## BaCoInO4 (P1)
r2SCAN+U results
maximum local magnetic moment: 2.88 μ_B
spontaneous magnetization: 0.00 T
E(lowest non-FM order) − E(FM): -39 meV per magnetic atom

## Ce3Al (P63/mmc, #194)
r²SCAN results
magnetic moment per atom: 0.00 μ_B/atom